According to HSE06 + SOC, electrons in Ba2S3 (I41md) has a Seebeck coefficient S at T = 600 K and doping concentration 1e+18 cm⁻³ of -737 μV K⁻¹, a Seebeck coefficient S at T = 600 K and doping concentration 1e+19 cm⁻³ of -539 μV K⁻¹, a Seebeck coefficient S at T = 600 K and doping concentration 1e+20 cm⁻³ of -340 μV K⁻¹ and a Seebeck coefficient S at T = 600 K and doping concentration 1e+21 cm⁻³ of -141 μV K⁻¹.

According to r²SCAN + SOC, electrons in 1T-HfS2 (P-3m1) (remark: The undoped crystal's own electrons and holes change the coefficient by 10 μV/K or more up to 10¹⁸ per cm³ at 900 K, and the second set's often at heavier doping and lower temperature too. Those values hang on the gap, and on giving electrons and holes the same relaxation time. r2SCAN usually makes a gap too narrow. HSE06 gives these bands a gap of 1.84 eV) has a Seebeck coefficient S at T = 600 K and doping concentration 1e+18 cm⁻³ of -707 μV K⁻¹, a Seebeck coefficient S at T = 600 K and doping concentration 1e+19 cm⁻³ of -509 μV K⁻¹, a Seebeck coefficient S at T = 600 K and doping concentration 1e+20 cm⁻³ of -314 μV K⁻¹ and a Seebeck coefficient S at T = 600 K and doping concentration 1e+21 cm⁻³ of -140 μV K⁻¹.

According to r²SCAN + SOC, positive charge carriers (holes) in BaGeTeO6 (P312) has a Seebeck coefficient S at T = 600 K and doping concentration 1e+18 cm⁻³ of 841 μV K⁻¹, a Seebeck coefficient S at T = 600 K and doping concentration 1e+19 cm⁻³ of 642 μV K⁻¹, a Seebeck coefficient S at T = 600 K and doping concentration 1e+20 cm⁻³ of 444 μV K⁻¹ and a Seebeck coefficient S at T = 600 K and doping concentration 1e+21 cm⁻³ of 245 μV K⁻¹.

According to HSE06 + SOC, positive charge carriers (holes) in K2ZnTe2 (Ibam) has a Seebeck coefficient S at T = 600 K and doping concentration 1e+18 cm⁻³ of 670 μV K⁻¹, a Seebeck coefficient S at T = 600 K and doping concentration 1e+19 cm⁻³ of 472 μV K⁻¹, a Seebeck coefficient S at T = 600 K and doping concentration 1e+20 cm⁻³ of 278 μV K⁻¹ and a Seebeck coefficient S at T = 600 K and doping concentration 1e+21 cm⁻³ of 104 μV K⁻¹.